We ran r²SCAN on NdPd2Si2 (neodymium palladium silicide) (I4/mmm, tetragonal) and found that its bare intraband plasma frequency ħω_p is 5.54 eV, its smallest eigenvalue of the unscreened plasma frequency tensor is 4.78 eV, its first (lowest) plasmon energy is 14.55 eV, its localized surface plasmon resonance quality factor −ε_1/ε_2 at 633 nm is 0.46, its solar energy absorption of an opaque layer is 40 % and its T_vis of a 10 nm film is 46 %. When La4P3 (lanthanum phosphide) (I-43d, cubic) is calculated with r2SCAN+rVV10, the bare intraband plasma frequency ħω_p is 2.30 eV, the first (lowest) plasmon energy is 14.11 eV, the solar energy absorption of an opaque layer is 56 %, the T_vis of a 10 nm film is 52 % and the average interband ε₂ between 800 and 2500 nm is 20. We ran r²SCAN on intermetallic HfTiMnIr (F-43m, cubic) and found that its bare intraband plasma frequency ħω_p is 2.64 eV, its first (lowest) plasmon energy is 14.74 eV, its solar energy absorption of an opaque layer is 43 %, its T_vis of a 10 nm film is 12 % and its average interband ε₂ between 800 and 2500 nm is 22. When Ca2GaSi3 (Imm2) is calculated with r²SCAN, the bare intraband plasma frequency ħω_p is 4.29 eV, the smallest eigenvalue of the unscreened plasma frequency tensor is 3.55 eV, the first (lowest) plasmon energy is 14.40 eV, the localized surface plasmon resonance quality factor −ε_1/ε_2 at 633 nm is 0.07, the solar energy absorption of an opaque layer is 47 % and the T_vis of a 10 nm film is 41 %. We ran r²SCAN on intermetallic VMnRu2 (Fm-3m, cubic) and found that its bare intraband plasma frequency ħω_p is 4.51 eV, its first (lowest) plasmon energy is 10.13 eV, its solar energy absorption of an opaque layer is 37 %, its T_vis of a 10 nm film is 9 % and its average interband ε₂ between 800 and 2500 nm is 42. When intermetallic LaSc4Ga5 (P4/mmm, tetragonal) is calculated with r²SCAN, the bare intraband plasma frequency ħω_p is 3.30 eV, the smallest eigenvalue of the unscreened plasma frequency tensor is 1.86 eV, the first (lowest) plasmon energy is 13.75 eV, the localized surface plasmon resonance quality factor −ε_1/ε_2 at 633 nm is 0.05, the solar energy absorption of an opaque layer is 40 % and the T_vis of a 10 nm film is 19 %. When intermetallic Y2PtAu (Fm-3m, cubic) is calculated with r²SCAN, the bare intraband plasma frequency ħω_p is 5.97 eV, the first (lowest) plasmon energy is 11.15 eV, the localized surface plasmon resonance quality factor −ε_1/ε_2 at 633 nm is 0.68, the solar energy absorption of an opaque layer is 38 %, the T_vis of a 10 nm film is 59 % and the average interband ε₂ between 800 and 2500 nm is 13. When intermetallic La2RhAuCd4 (Amm2, orthorhombic) is calculated with r²SCAN, the bare intraband plasma frequency ħω_p is 3.27 eV, the smallest eigenvalue of the unscreened plasma frequency tensor is 2.21 eV, the first (lowest) plasmon energy is 9.03 eV, the solar energy absorption of an opaque layer is 44 %, the T_vis of a 10 nm film is 20 % and the spectral width of the indefinite-permittivity range is 0.00 eV. We ran r²SCAN on Sr2Pd6BiSb (strontium palladium bismuth antimonide) (C2/m, monoclinic) and found that its bare intraband plasma frequency ħω_p is 3.50 eV, its smallest eigenvalue of the unscreened plasma frequency tensor is 3.17 eV, its localized surface plasmon resonance quality factor −ε_1/ε_2 at 633 nm is 0.10, its solar energy absorption of an opaque layer is 47 %, its T_vis of a 10 nm film is 31 % and its spectral width of the indefinite-permittivity range is 0.00 eV. We ran r²SCAN on intermetallic ErCu4Al8 (I4/mmm, tetragonal) and found that its bare intraband plasma frequency ħω_p is 4.49 eV, its smallest eigenvalue of the unscreened plasma frequency tensor is 4.42 eV, its first (lowest) plasmon energy is 16.40 eV, its localized surface plasmon resonance quality factor −ε_1/ε_2 at 633 nm is 0.11, its solar energy absorption of an opaque layer is 32 % and its T_vis of a 10 nm film is 12 %. We ran r²SCAN on intermetallic TaW2 (Cmcm, orthorhombic) and found that its bare intraband plasma frequency ħω_p is 6.61 eV, its smallest eigenvalue of the unscreened plasma frequency tensor is 5.75 eV, its localized surface plasmon resonance quality factor −ε_1/ε_2 at 633 nm is 0.09, its solar energy absorption of an opaque layer is 37 %, its T_vis of a 10 nm film is 21 % and its spectral width of the indefinite-permittivity range is 0.00 eV. We ran r²SCAN on CaNi2B2 (calcium nickel boride) (C2/c, monoclinic) and found that its bare intraband plasma frequency ħω_p is 2.54 eV, its smallest eigenvalue of the unscreened plasma frequency tensor is 1.48 eV, its first (lowest) plasmon energy is 16.06 eV, its localized surface plasmon resonance quality factor −ε_1/ε_2 at 633 nm is 0.05, its solar energy absorption of an opaque layer is 43 % and its T_vis of a 10 nm film is 29 %. We ran r2SCAN+rVV10 on VSiTe (P4/nmm, tetragonal) and found that its bare intraband plasma frequency ħω_p is 2.31 eV, its first (lowest) plasmon energy is 18.79 eV, its solar energy absorption of an opaque layer is 55 %, its T_vis of a 10 nm film is 28 % and its average interband ε₂ between 800 and 2500 nm is 13. When Ca2Pd3Sn4 (Cmce) is calculated with r²SCAN, the bare intraband plasma frequency ħω_p is 3.65 eV, the smallest eigenvalue of the unscreened plasma frequency tensor is 3.14 eV, the first (lowest) plasmon energy is 12.72 eV, the localized surface plasmon resonance quality factor −ε_1/ε_2 at 633 nm is 0.61, the solar energy absorption of an opaque layer is 35 % and the T_vis of a 10 nm film is 32 %. When Zr3Ru (P4/mmm) is calculated with r²SCAN, the bare intraband plasma frequency ħω_p is 4.75 eV, the smallest eigenvalue of the unscreened plasma frequency tensor is 3.93 eV, the first (lowest) plasmon energy is 10.20 eV, the solar energy absorption of an opaque layer is 40 %, the T_vis of a 10 nm film is 19 % and the spectral width of the indefinite-permittivity range is 0.00 eV. When Sr2Au4GaAl3 (P-4m2) is calculated with r²SCAN, the bare intraband plasma frequency ħω_p is 4.97 eV, the smallest eigenvalue of the unscreened plasma frequency tensor is 3.08 eV, the first (lowest) plasmon energy is 8.67 eV, the localized surface plasmon resonance quality factor −ε_1/ε_2 at 633 nm is 0.76, the solar energy absorption of an opaque layer is 28 % and the T_vis of a 10 nm film is 27 %. We ran r²SCAN on CrCo2InC (chromium cobalt indium carbide) (P4/mmm, tetragonal) and found that its bare intraband plasma frequency ħω_p is 3.55 eV, its smallest eigenvalue of the unscreened plasma frequency tensor is 3.08 eV, its first (lowest) plasmon energy is 16.12 eV, its solar energy absorption of an opaque layer is 51 %, its T_vis of a 10 nm film is 30 % and its spectral width of the indefinite-permittivity range is 0.00 eV. When intermetallic NpFe4Al8 (I4/mmm, tetragonal) is calculated with r²SCAN, the bare intraband plasma frequency ħω_p is 2.45 eV, the first (lowest) plasmon energy is 17.20 eV, the solar energy absorption of an opaque layer is 44 %, the T_vis of a 10 nm film is 21 %, the spectral width of the indefinite-permittivity range is 0.00 eV and the average interband ε₂ between 800 and 2500 nm is 38. When TiTaTe4 (titanium tantalum telluride) (C2/m, monoclinic) is calculated with r2SCAN+rVV10, the bare intraband plasma frequency ħω_p is 3.49 eV, the smallest eigenvalue of the unscreened plasma frequency tensor is 1.46 eV, the first (lowest) plasmon energy is 18.00 eV, the solar energy absorption of an opaque layer is 56 %, the T_vis of a 10 nm film is 52 % and the spectral width of the indefinite-permittivity range is 0.00 eV. We ran r²SCAN on W3B2 (tungsten boride) (Immm, orthorhombic) and found that its bare intraband plasma frequency ħω_p is 4.85 eV, its smallest eigenvalue of the unscreened plasma frequency tensor is 4.33 eV, its solar energy absorption of an opaque layer is 39 %, its T_vis of a 10 nm film is 18 %, its spectral width of the indefinite-permittivity range is 0.00 eV and its average interband ε₂ between 800 and 2500 nm is 44. We ran r²SCAN on intermetallic Ca5Ag2Ga (I4/mcm, tetragonal) and found that its bare intraband plasma frequency ħω_p is 2.62 eV, its first (lowest) plasmon energy is 10.33 eV, its localized surface plasmon resonance quality factor −ε_1/ε_2 at 633 nm is 1.0, its solar energy absorption of an opaque layer is 31 %, its T_vis of a 10 nm film is 42 % and its spectral width of the indefinite-permittivity range is 0.00 eV. When intermetallic Tm3Ni6Ga2 (Im-3m, cubic) is calculated with r²SCAN, the bare intraband plasma frequency ħω_p is 2.29 eV, the first (lowest) plasmon energy is 14.78 eV, the localized surface plasmon resonance quality factor −ε_1/ε_2 at 633 nm is 0.50, the solar energy absorption of an opaque layer is 38 %, the T_vis of a 10 nm film is 21 % and the average interband ε₂ between 800 and 2500 nm is 47. We ran r²SCAN on intermetallic EuMgPb2 (P4/mmm, tetragonal) and found that its bare intraband plasma frequency ħω_p is 4.66 eV, its smallest eigenvalue of the unscreened plasma frequency tensor is 4.61 eV, its first (lowest) plasmon energy is 12.03 eV, its localized surface plasmon resonance quality factor −ε_1/ε_2 at 633 nm is 1.1, its solar energy absorption of an opaque layer is 27 % and its T_vis of a 10 nm film is 32 %. When SnAsN (P21/c, monoclinic) is calculated with r2SCAN+rVV10, the bare intraband plasma frequency ħω_p is 5.97 eV, the smallest eigenvalue of the unscreened plasma frequency tensor is 0.06 eV, the first (lowest) plasmon energy is 9.10 eV, the localized surface plasmon resonance quality factor −ε_1/ε_2 at 633 nm is 0.07, the solar energy absorption of an opaque layer is 45 % and the T_vis of a 10 nm film is 27 %.